First-principles data

* Mg3Ta/amorphous SiO2: r²SCAN with HSE06 band edges (remark: a learned potential made the glass; doubtful) hole barrier 5.951 eV
* F-43m BP(110) on F-43m BeTe(110): r²SCAN+rVV10 with HSE06 band edges valence offset (film less substrate) 0.22 eV, conduction offset (film less substrate) -0.22 eV
* KTaO3 (space group Pm-3m): DD-RSH-CAM with spin-orbit coupling calculated excess of the least direct gap over the band gap by DD-RSH-CAM 0.63 eV
* Pd4AgAu2 (space group P1, No. 1): r²SCAN states at the Fermi level 0.76 per eV per atom
* CeB2O4Cl (space group P-1, No. 2), (001) surface plane: r²SCAN+rVV10 surface ionization energy 5.59 eV
* Mg5In4Ga4Se17 (space group I-4, No. 82): r²SCAN+rVV10 volume 26.5 Å³ per atom
* Ca3Au4Zn2 (space group C2/m): r²SCAN bulk modulus 65 GPa
* Ca2SeH2 (space group I4/mmm): r²SCAN-L volume 16.6 Å³ per atom
* K2PbNi(NO2)6 (space group Fm-3, No. 202): r²SCAN+U field gradient Vzz (K) 0.00 ×10²¹ V/m², field gradient Vzz (Pb) 0.00 ×10²¹ V/m², field gradient Vzz (Ni) 0.00 ×10²¹ V/m², field gradient Vzz (N) -10.1 ×10²¹ V/m², field gradient's asymmetry (N) 0.30, quadrupole coupling size (N) 4.97 MHz
* Co3PtAl4 (space group P4/mmm, No. 123): r²SCAN mean Bader charge (Co) -1.99 e, mean Bader charge (Pt) -2.05 e, mean Bader charge (Al) 2.00 e
* Fe3Al2B2 (space group P2/m, No. 10), (100) surface plane, Al-terminated, with Fe and FeAlB beneath: r²SCAN surface energy 2.42 J/m²
* In2Al2N3P (space group Cm, No. 8), under uniaxial strain of +1% in the [001] direction: r²SCAN lowest optical phonon at the zone centre (negative if imaginary) 91.21 cm⁻¹
* C18H4Cl4N4S4 (space group P-1, No. 2): r²SCAN+rVV10 electron effective mass 1.60 electron masses
* Ba10YBi9O30 (space group P-1, No. 2): r²SCAN shifted to the HSE06 gap refractive index at 589 nm (at 42° from b) 2.37, refractive index at 589 nm (at 32° from c) 2.38, refractive index at 589 nm (at 14° from a) 2.82
* ordered Mg0.75Hg0.25S (space group P-43m, No. 215): r²SCAN electrons per atom (filled shells, Hg 5d) 10, band centre from the valence band top (filled shells, Hg 5d) -5.59 eV, electrons per atom (filled shells, S 3p) 5.4, band centre from the valence band top (filled shells, S 3p) -1.58 eV
* Cu2HgSiTe2Se2 (space group Fmm2, No. 42): r²SCANh magnetic moment 0.00 μB per atom
* Ba2Ca(BO3)2 (space group C2/m, No. 12), missing O atom, 8j site at (0.02, 0.28, 0.27), most favorable growth conditions for the defect: r²SCAN with HSE06 band edges formation energy with Fermi level in mid gap 1.09 eV
* CaV4O9 (space group P4/n): r²SCAN+U distance to the next valence band of its spin 0.00 eV
* CoGa4Al (space group I4/mcm, No. 140), (110) surface plane, ISPIN = 1: GGA-PBEsol surface energy 1.03 J/m²
* Si6CSn4Ge (space group P1, No. 1), at p = 6 GPa: r²SCAN lattice constant a 5.507 Å, lattice constant b 6.738 Å, lattice constant c 7.845 Å, density 4.792 g/cm³, mean distance to the nearest neighbour 2.233 Å, shortest distance from Si to its first shell of neighbours 1.924 Å
* Li5CoCl8 (space group Cmmm): r²SCAN+U hole mass (along b) 2.8 m_e, hole mass (along c) 4.2 m_e, hole mass (along a) 4.4 m_e
* TiPt3Ag2 (space group P2/m, No. 10): r²SCAN volume 15.7 Å³ per atom
* TiAgAl2 (space group P4/mmm, No. 123): r²SCAN mean interband ε2 from 800 to 2500 nm 22
* RbCuO2 (space group Cmcm), at 300 K: r²SCAN frequency below which heat is carried in 100 nm grains (50%) 161 cm-1, frequency below which heat is carried in 100 nm grains (90%) 338 cm-1